Experiment gives Co on SiC (6H) a Schottky barrier for electrons of 1.39 eV (300 K, n-type, linear fit in T, C-V). Within r2SCAN with HSE06 band edges, cobalt deposited on 6H-SiC(0001) (remark: this method failed its lab check) is found to have a φ_Bn of 1.33 eV and a φ_Bp of 1.58 eV.
the platinum(100) (Fm-3m)/samarium oxysulfide (01-11) (P-3m1) interface was studied in r2SCAN+rVV10 with HSE06 band edges (remark: this method failed a lab check: a barrier's change between two metals on one substrate; 4f levels left out), where its φ_Bn equals 2.00 eV and its φ_Bp equals 1.93 eV.